First-principles data

When Ba2AuIn (P21/m) is calculated with r²SCAN, the average Bader volume of Ba is 33.5 Å³, the average Bader volume of Au is 40.6 Å³ and the average Bader volume of In is 42.7 Å³.

We ran r²SCAN on IrSr (Cmcm) and found that its real part of the dielectric constant at a wavelength of 633 nm is 7.9 and its imaginary permittivity ε″ at 633 nm is 10.

We ran DFT-LDA on TiSi2-type TiGe<sub>2</sub> and found that its lowest zone-centre optic mode frequency (negative when imaginary) is 92.80 cm⁻¹.

We ran GGA-PBEsol on ordered AlP<sub>0.5</sub>Sb<sub>0.5</sub> (R-3m) (remark: doubtful) and found that its average Fermi velocity is 8.693 10⁵ m/s.

We ran HSE on the (211) surface plane of layered perovskite TiYNaO<sub>4</sub> (Pbcm) (Na<sub>2</sub>O termination above 2 O, from the bulk band edges) and found that its E<sub>vac</sub> − E<sub>VBM</sub> is 7.0 eV.

When TiCdLiNaO<sub>4</sub> (I-4) is calculated with r2SCAN+D3(BJ), the average volume per atom is 13 Å^3/atom.

We ran r²SCAN on Ba2InGa4Sn3 (P-4m2) and found that its D<sub>calc</sub> is 6.27 g/cm^3.

When an interstitial hydrogen atom in ordered MgSiAs<sub>0.5</sub>P<sub>1.5</sub> (C2) (Δμ at the growth limit of lowest defect ΔH<sub>f</sub>) is calculated with r2SCAN with HSE06 band edges, the formation energy in the +1 charge state with the Fermi level at the valence band maximum is 0.39 eV and the formation energy in the -1 charge state with the Fermi level at the valence band maximum is 3.18 eV.

When AlHf<sub>2</sub> (I4/mcm) is calculated with r²SCAN, the median phonon energy weighted by contribution to the resistivity at 77 K is 11 meV.

We ran r2SCAN+U, scaled to measurement on CaCO<sub>3</sub> (P321) and found that its Mn²⁺ luminescence energy from r2SCAN+U is 1.96 eV.

We ran MN15-L on OsK<sub>2</sub>Br<sub>6</sub> (Fm-3m) (remark: doubtful: the run may have ended in a false, metastable or unconverged electronic or spin state) and found that its average DOS within approximately ±0.2 eV of the Fermi level is 0.593 states/eV per atom, its DOS spin polarization near E<sub>F</sub> is -100 % and its highest spin magnetic moment among all atomic sites is 1.650 μ_B.

When TiCr<sub>2</sub>ZnO<sub>6</sub> (R3) is calculated with r2SCAN+U and HSE06 (remark: signs depend on the cell's orientation), the e11 coefficient is -0.26 C/m2, the e14 coefficient is 0.14 C/m2, the e15 coefficient is -0.87 C/m2, the e22 coefficient is -0.43 C/m2, the e31 coefficient is -0.93 C/m2 and the e33 coefficient is -0.20 C/m2.